DFT results

Task: estimate the PET-OMat-S (machine-learned potential) result for CuNi4CoWMo [I4mm, #107].
Answer: G_Hill 59.86 GPa, Hill-averaged Young's modulus 164.7 GPa, max. Γ phonon freq. (computed cell) 255.2 1/cm, energy relative to the composition-weighted average of W2CoNi4Cu and Mo2CoNi4Cu in their P4/mmm forms -2.549 meV per atom, Poisson's ratio (Voigt–Reuss–Hill average) 0.375 and longitudinal sound speed in the polycrystalline material 5.234 km/s

Task: estimate the MACE-MPA-0 (machine-learned potential) result for Fe2Co2Pd3 [R3m].
Answer: G_Hill 60.48 GPa, Hill-averaged Young's modulus 160.1 GPa, single-crystal elastic constant C11 241.0 GPa, single-crystal elastic constant C12 103.5 GPa, single-crystal elastic constant C13 97.17 GPa and single-crystal elastic constant C33 286.4 GPa

Task: estimate the BEEF-vdW result for CaBaSbF [P4/nmm, #129].
Answer: G_Hill 13.74 GPa, Hill-averaged Young's modulus 35.59 GPa, single-crystal elastic constant C11 54.12 GPa, single-crystal elastic constant C12 16.37 GPa and single-crystal elastic constant C13 21.80 GPa

Q: What does PET-OMat-S (machine-learned potential) give for Pt6ReCr [P4/mmm, #123]?
A: The G_Hill is 87.51 GPa, the Hill-averaged Young's modulus is 230.0 GPa, the single-crystal elastic constant C11 is 297.1 GPa, the single-crystal elastic constant C12 is 161.1 GPa, the single-crystal elastic constant C13 is 165.9 GPa and the single-crystal elastic constant C33 is 277.7 GPa.

Q: What does PET-OMat-S (machine-learned potential) give for Ga3Al3S6TeSe2 [Cm, #8]?
A: The G_Hill is 21.28 GPa, the Hill-averaged Young's modulus is 51.16 GPa, the max. Γ phonon freq. (computed cell) is 413.5 1/cm, the energy relative to the composition-weighted average of AlGaS2Se and AlGaS2Te in their Cm forms is 2.1 meV per atom, the Poisson's ratio (Voigt–Reuss–Hill average) is 0.202 and the longitudinal sound speed in the polycrystalline material is 4.041 km/s.

Q: What does PET-MAD-S 1.6 (machine-learned potential) give for PtMo2W [Ama2, #40]?
A: The G_Hill is 99.70 GPa, the Hill-averaged Young's modulus is 263.5 GPa, the Poisson's ratio (Voigt–Reuss–Hill average) is 0.322, the longitudinal sound speed in the polycrystalline material is 4.987 km/s, the transverse sound velocity v_t of the polycrystalline aggregate is 2.557 km/s and the Θ_D (elastic) is 341.7 K.

Task: estimate the PET-OMAD-S (machine-learned potential) result for SnSTe [F-43m] (on the lattice of ReSTe).
Answer: G_Hill 23.88 GPa, Hill-averaged Young's modulus 67.21 GPa, single-crystal elastic constant C11 166.4 GPa, single-crystal elastic constant C12 97.40 GPa, single-crystal elastic constant C44 18.60 GPa and Poisson's ratio (Voigt–Reuss–Hill average) 0.407

Task: estimate the PET-OMat-S (machine-learned potential) result for Fe2CoGe [P4/mmm].
Answer: G_Hill 50.76 GPa, Hill-averaged Young's modulus 136.9 GPa, single-crystal elastic constant C11 167.4 GPa, single-crystal elastic constant C12 145.9 GPa, single-crystal elastic constant C13 124.5 GPa and single-crystal elastic constant C33 238.8 GPa